DFT results

compound  symmetry  method  result
orthorhombic SmRu₂CP  Cmcm, No. 63  r²SCAN  C11 275 GPa; C12 143 GPa; C13 133 GPa; C22 388 GPa; C23 126 GPa; C33 342 GPa
orthorhombic scandium bismuth antimonide Sc₃Bi₂Sb  Immm, No. 71  r2SCAN+rVV10  C11 116 GPa; C12 24.2 GPa; C13 63.0 GPa; C22 156 GPa; C23 24.0 GPa; C33 116 GPa
Li2EuGeSe4  I-42m  r²SCAN  C11 74.2 GPa; C12 23.0 GPa; C13 25.9 GPa; C33 48.4 GPa; C44 22.5 GPa; C66 23.5 GPa
orthorhombic Sc-Cu-Ga compound ScCuGa₂  Cmcm, No. 63  r²SCAN  C44 58.6 GPa; C55 96.1 GPa; C66 48.2 GPa